DFT-r2SCAN run on B1 Be2 Ni1 (space group Pnma) finished: compression modulus = 191 GPa
DFT-r2SCAN run on Ce1 La1 Ni1 Se4 (space group P21/m) finished: 5d-projected electron count per La site in the occupied bands = 1.8, 4f-projected electron count per La site in the occupied bands = 0.2, centroid of the occupied La 4f PDOS (E_F = 0) = -2.02 eV, 5d-projected electron count per Ce site in the occupied bands = 1.9, 4f-projected electron count per Ce site in the occupied bands = 1.2, centroid of the occupied Ce 4f PDOS (E_F = 0) = -0.46 eV
DFT-HSE06 run on Ag2 As1 Cu1 O4 (space group P1) finished: atomic volume = 14.2 Å³/atom
DFT-r2SCAN run on O4 Ta1 Y1 (space group I41/amd) finished: magnetic moment per atom = 0.00 Bohr magnetons per atom